Y2NiGa (No. 123) by r²SCAN => volume-normalized absorption cross section of a small nanosphere in water (400–700 nm) 16 μm²/μm³, volume-normalized absorption cross section of a small nanosphere in water (700–1350 nm) 6.8 μm²/μm³
YGeS (No. 129) by r²SCAN => volume-normalized absorption cross section of a small nanosphere in water (400–700 nm) 25 μm²/μm³, volume-normalized absorption cross section of a small nanosphere in water (700–1350 nm) 4.8 μm²/μm³